Task: estimate the DFT (LDA) result for GaInTe₅ (I-4).
Answer: unit-cell volume (Z = 2) 425.5 Å³

Q: What does rev-vdW-DF2 give for Au₃Y₂Ca (P4/mmm)?
A: The unit cell volume is 139.0 Å³ and the number of atoms in the cell is 6.

Q: What does r2SCAN+rVV10 give for Rb3(OH)3·2H2O (P1)?
A: The cell volume V is 180.8 Å³ and the number of atoms in the cell is 15.

Task: estimate the DFT-r2SCAN result for PrAuPb (P63/mmc).
Answer: unit cell volume 160.9 Å³ and number of formula units Z 2

Q: What does DFT-r2SCAN give for AgCuHgSiTe4 (I-4)?
A: The unit cell volume is 475.2 Å³ and the number of atoms in the cell is 16.

Task: estimate the DFT-r2SCAN result for Sn₇Ge₁₆WO₄₈ (C2).
Answer: conventional cell volume 1911 Å³ and number of formula units Z 2

Task: estimate the DFT (LDA) result for AlTaO₄ (aluminium tantalate) (P-4m2).
Answer: unit-cell volume (Z = 1) 57.09 Å³

Q: What does r2SCAN+D3(BJ) give for TaTe₂H (R3m)?
A: The volume of the unit cell (hexagonal axes) is 245.6 Å³ and the number of atoms in the cell is 12.

Q: What does DFT-PBEsol give for PbF₂ (lead(II) fluoride) (P4₁2₁2) (remark: doubtful)?
A: The unit cell volume is 214.2 Å³ and the number of formula units Z is 4.

Task: estimate the DFT-r2SCAN result for Ir₄CaAs₁₂ (Im-3).
Answer: unit cell volume (Z = 2) 635.8 Å³

Task: estimate the DFT (LDA) result for Al₂AgCo (P4/mmm).
Answer: unit-cell volume (4 atoms) 52.86 Å³ and volume per atom 13.22 Å³

Q: What does PET-OMat-S (machine-learned potential) give for Fe₃Mn (Cmmm)?
A: The volume of the unit cell (Z = 2) is 90.11 Å³ and the volume per atom is 11.26 Å³.

Task: estimate the DFT-r2SCAN result for Na3ScCl6 (P21/c).
Answer: cell volume V 470.0 Å³ and number of formula units Z 2

Q: What does DFT-r2SCAN give for Ca2La3RuPb3 (P63/mcm)?
A: The unit cell volume is 556.4 Å³ and the number of formula units Z is 2.

Q: What does DFT-r2SCAN give for ScPb2BiO6 (Amm2)?
A: The cell volume (20 atoms) is 293.6 Å³ and the volume per atom is 14.68 Å³.

Task: estimate the DFT-r2SCAN result for IrFe₃ (P4/mmm).
Answer: cell volume V (Z = 1) 50.96 Å³ and volume per atom 12.74 Å³